Compound & Space group & System & Theory & Work function [eV] \\
\hline
TmIrSn(0001) surface & P$\bar{6}$2m, hexagonal & terminated by Tm$_3$Ir over Ir$_2$Sn$_3$ & r2SCAN meta-GGA & 3.22 \\
CeCoIn5 & P4/mmm & (112) surface, ending in 2 In over CeCoIn & r2SCAN meta-GGA & 3.91 \\
Yb$_8$Si$_{11}$(0 1 1) surface & Imm2, orthorhombic & terminated by Si over Yb & r2SCAN meta-GGA & 3.76 \\
ScAgZn$_2$(1 1 0) surface & Fm$\bar{3}$m, cubic & 9.0 Å film & r²SCAN+SOC & 3.94 \\
PtZnSi(1 1 0) surface & F$\bar{4}$3m, cubic & - & r2SCAN meta-GGA & 4.73 \\
Ba2Pd3AgIn4 & P-4m2 & (001) surface, ending in Pd over 2 In & r2SCAN meta-GGA & 4.18 \\
LaMgPdGe$_2$(1 0 1) surface & I$\bar{4}$m2, tetragonal & terminated by a half layer of La over Mg & r2SCAN meta-GGA & 2.50 \\
ordered Sc$_2$Te$_{2.5}$Se$_{0.5}$(0 0 1) surface & C2/m, monoclinic & terminated by a half layer of Te over Te and Sc & r²SCAN+rVV10 & 5.44 \\
Sc$_2$Se & - & film with its surfaces parallel to the (100) planes, about 7 Å thick & r2SCAN meta-GGA & 3.49 \\
DyCuPb & P63mc & (0001) surface, ending in half a plane of Dy over Pb & r2SCAN meta-GGA & 2.77 \\
B2 Fe3 U1(11$\bar{2}$0) & P6/mmm & outermost layer 2 Fe, subsurface UFeB$_2$ & r2SCAN meta-GGA & 4.23 \\
TiCuGe$_2$(1 0 0) surface & P4/nmm, tetragonal & terminated by TiCuGe$_2$ over TiCuGe$_2$ & r2SCAN meta-GGA & 4.64 \\
HfZr5C4 & C2/m & (100) surface, 20.8 Å film & optB88-vdW & 2.85 \\
ScZr$_2$N$_3$(1 1 0) surface & I4/mmm, tetragonal & - & r2SCAN meta-GGA & 2.02 \\
Ni4Al & I4/m & (001) surface, 7.1 Å film & HISS & 4.52 \\
Ti8CN4 & R-3m & (01-12) surface, ending in Ti4N2 over Ti4CN2 & r2SCAN meta-GGA & 3.62 \\